Compound	Symmetry	Functional	Result
Zr2NiAs	Amm2	r2SCAN	nickel electric field gradient (Vzz) -2.06 ×10²¹ V/m²; (Vxx − Vyy)/Vzz at the Ni site 0.72; abs(CQ) for Ni 8.06 MHz; highest-frequency Ni NQR line 4.37 MHz; arsenic electric field gradient (Vzz) -3.22 ×10²¹ V/m²; (Vxx − Vyy)/Vzz at the As site 0.85
LaMg2Al	Cmcm, no. 63	r2SCAN	lanthanum electric field gradient (Vzz) 7.98 ×10²¹ V/m²; (Vxx − Vyy)/Vzz at the La site 0.78; abs(CQ) for La 39.8 MHz; highest-frequency La NQR line 7.96 MHz; magnesium electric field gradient (Vzz) -0.43 ×10²¹ V/m²; (Vxx − Vyy)/Vzz at the Mg site 0.53
Ba2CoZn4	I4/mmm, no. 139	r2SCAN	barium electric field gradient (Vzz) -3.33 ×10²¹ V/m²; (Vxx − Vyy)/Vzz at the Ba site 0.02; abs(CQ) for Ba 19.0 MHz; highest-frequency Ba NQR line 9.49 MHz; cobalt electric field gradient (Vzz) 6.41 ×10²¹ V/m²; (Vxx − Vyy)/Vzz at the Co site 0.04
LiPaZrSe4	Imma, no. 74	r2SCAN+rVV10	lithium electric field gradient (Vzz) -0.04 ×10²¹ V/m²; (Vxx − Vyy)/Vzz at the Li site 0.81; abs(CQ) for Li 0.039 MHz; highest-frequency Li NQR line 0.022 MHz; zirconium electric field gradient (Vzz) 3.08 ×10²¹ V/m²; (Vxx − Vyy)/Vzz at the Zr site 0.04
Pt5AgP	P4/mmm	r2SCAN	silver electric field gradient (Vzz) 1.41 ×10²¹ V/m²; (Vxx − Vyy)/Vzz at the Ag site 0.00; phosphorus electric field gradient (Vzz) 1.05 ×10²¹ V/m²; (Vxx − Vyy)/Vzz at the P site 0.00
ZnGa3	Pm-3m	r2SCAN	zinc electric field gradient (Vzz) 0.00 ×10²¹ V/m²; gallium electric field gradient (Vzz) 0.26 ×10²¹ V/m²; (Vxx − Vyy)/Vzz at the Ga site 0.00; abs(CQ) for Ga 1.08 MHz; highest-frequency Ga NQR line 0.540 MHz
AgZn4Ga	C2/m	r2SCAN	silver electric field gradient (Vzz) 7.10 ×10²¹ V/m²; (Vxx − Vyy)/Vzz at the Ag site 0.09; gallium electric field gradient (Vzz) 8.70 ×10²¹ V/m²; (Vxx − Vyy)/Vzz at the Ga site 0.11; abs(CQ) for Ga 36.0 MHz; highest-frequency Ga NQR line 18.0 MHz
HfZr2NbO	P4/mmm	r2SCAN	hafnium electric field gradient (Vzz) 3.95 ×10²¹ V/m²; (Vxx − Vyy)/Vzz at the Hf site 0.00; abs(CQ) for Hf 322 MHz; highest-frequency Hf NQR line 69.0 MHz; zirconium electric field gradient (Vzz) 3.01 ×10²¹ V/m²; (Vxx − Vyy)/Vzz at the Zr site 0.08
Ca2RhPtN	P4/mmm, no. 123	r2SCAN	calcium electric field gradient (Vzz) -3.18 ×10²¹ V/m²; (Vxx − Vyy)/Vzz at the Ca site 0.50; abs(CQ) for Ca 3.14 MHz; highest-frequency Ca NQR line 0.655 MHz; rhodium electric field gradient (Vzz) -14.3 ×10²¹ V/m²; (Vxx − Vyy)/Vzz at the Rh site 0.00
Rb2Hg2CdSe4	C2/m	r2SCAN+rVV10	rubidium electric field gradient (Vzz) 1.69 ×10²¹ V/m²; (Vxx − Vyy)/Vzz at the Rb site 0.50; abs(CQ) for Rb 5.46 MHz; highest-frequency Rb NQR line 2.84 MHz; cadmium electric field gradient (Vzz) 19.5 ×10²¹ V/m²; (Vxx − Vyy)/Vzz at the Cd site 0.12
Ba2Ag3AuZn4	P-4m2, no. 115	r2SCAN	barium electric field gradient (Vzz) 2.02 ×10²¹ V/m²; (Vxx − Vyy)/Vzz at the Ba site 0.91; abs(CQ) for Ba 11.5 MHz; highest-frequency Ba NQR line 6.51 MHz
Ruddlesden–Popper Li2SrTa2O7	I4/mmm, no. 139	r2SCAN	lithium electric field gradient (Vzz) 0.23 ×10²¹ V/m²; (Vxx − Vyy)/Vzz at the Li site 0.00; abs(CQ) for Li 0.226 MHz; highest-frequency Li NQR line 0.113 MHz; strontium electric field gradient (Vzz) 0.33 ×10²¹ V/m²; (Vxx − Vyy)/Vzz at the Sr site 0.00